DFT results

[PBEsol] Al1 Ga1 Mn2 (space group P4/mmm): volume per atom = 12.7 A^3/atom
[M08-SO] pyrochlore bismuth stannate, under uniaxial strain of +2% in the [110] direction, other dimensions fixed: absorption edge at α = 10 μm⁻¹ = 7.086 eV, optical reflectivity at a wavelength of 589 nm = 11.44 %, RI at 589 nm = 2.022, Im(ñ) at 589 nm = 0.000, RI at 193 nm = 2.561, Im(ñ) at 193 nm = 0.000
[SevenNet-l3i5 (machine-learned potential)] Cd1 P2 Sb2 Si2 Zn1 (space group C2): bulk modulus B = 58 GPa
[r2SCAN+rVV10] rhombohedral BaTiO3(11-20) on an InN(11-20) substrate: separation work = 1.27 J m⁻², shortest film–substrate distance = 2.10 Å, interface dipole barrier = -0.90 eV
[r2SCAN+rVV10] Bi2 Fr3 Na2 Rb1 (space group P3m1): volume per atom = 47.5 A^3/atom
[r2SCAN] Cd2 Cs2 S1 Se2 (space group C2/m): theoretical density = 4.756 g/cc, average nearest-neighbor distance = 2.809 Å, lattice parameter a = 14.43 Å, cell length b = 4.438 Å, unit-cell parameter c = 8.805 Å, β (conventional cell) = 122.6 degrees
[r2SCAN] Cd1 Mg1 O2 (space group Cm): C44 = 41.4 GPa, C55 = 36.4 GPa, C66 = 21.4 GPa, C15 = 3.7 GPa, C25 = 13.3 GPa, C35 = -23.6 GPa
[r2SCAN+rVV10] C6H18N4O4 (space group P21/c): ΔE_hull = 73 meV/atom, E_coh = 4.21 eV atom⁻¹, theoretical density = 1.38 g/cc
[r2SCAN] Al1 Cu1 Ir1 Zr1 (space group F-43m): C11 = 216 GPa, C12 = 158 GPa, C44 = 42.7 GPa
[r2SCAN+U] Nb1 O6 V3 (space group R3): volume per atom = 10.7 A^3/atom
[r2SCAN] Al1 Ni2 O4 (space group Fd-3m), (111) surface plane, terminated by half a plane of Ni, with Al beneath: outward relaxation of surface Ni atoms relative to the slab center = 0.00 Å
[PBEsol] Br4 Cs2 I2 Ti1 (space group C2/m), cell parameters taken from Rb2TiBr4I2: calculated E_g = 1.04 eV; vs experimental value: unstrained Br4 Cs2 I2 Ti1 (phase not stated): band gap = 1.38 eV
[r2SCAN+U] Cu2 H3 K1 O10 Se2 (space group C2/m): formation enthalpy = -1.07 eV atom⁻¹
[r2SCAN+SOC] fluorite-type PtSn2, Cd substitutional on Pt (Cd(Pt)), site fraction 1/8 (remark: doubtful): energy of substitution = 2.44 eV
[r2SCAN+U] Na1 O6 Sr3 U1 (space group R-3c): U local moment = 0.89 μB
[PBEsol] Cr1 Hf1 N4 Ti2 (space group R3m), at 6 GPa: lattice parameter a = 3.024 Å, unit-cell parameter c = 28.53 Å, theoretical density = 8.428 g/cc, average nearest-neighbor distance = 2.095 Å, min. Ti–1NN distance = 2.099 Å, distance from Ti to its farthest first-shell neighbor = 2.122 Å
[r2SCAN with HSE06 band edges] Ruddlesden-Popper strontium orthostannate (space group I4/mmm), N substitutional on O (N(O)), Wyck. 4c, x/a = 0, y/b = 0.5, z/c = 0 (remark: further charges may be stable): zero-phonon energy for electron capture at a centre of charge 0 = 2.42 eV, Franck-Condon shift d_FC for capture of an electron by a center of charge 0 = 1.24 eV, average phonon energy ⟨ħω⟩ for electron trapping at a defect of charge 0 = 49 meV, lower limit of the Huang-Rhys parameter for electron capture at q = 0 = 25.5, classical electron capture barrier ΔE_b (initial charge 0) = 0.28 eV, peak emission energy E_em for electron capture at charge 0 (if radiative) = 1.18 eV
[HSE06] Al5 Ir4 Ta1 (space group P4/mmm): calculated E_g = 0.00 eV
[r2SCAN] V4W2Zn3C3 (space group C2/c): EFG V_zz (W) = 12.4 ×10²¹ V/m², (V_xx − V_yy)/V_zz at the W site = 0.05
[r2SCAN] AmO2 (americium dioxide) (space group Fm-3m), biaxial ε_∥ = +0.75%, (001) plane: lowest zone-centre optic mode frequency (negative when imaginary) = 335.3 cm⁻¹
[HSE06] Mo2 S3 Te1, two-dimensional (2D) nanosheet (remark: doubtful): E_vac − E_CBM = 4.56 eV
[r2SCAN] ScRhCuZn (space group F-43m): ε′(633 nm) = -2.5, dielectric loss factor ε″ at 633 nm wavelength = 10
[r2SCAN] Ba2 Cr1 O6 Sb1 (space group C2/m), cell parameters taken from Sr2CrSbO6: lowest zone-centre optic mode frequency (negative when imaginary) = 146.3 cm⁻¹
[r2SCAN+rVV10] Br4 Ce1 Cl2 Rb2 (space group C2/m): volume per atom = 33.3 A^3/atom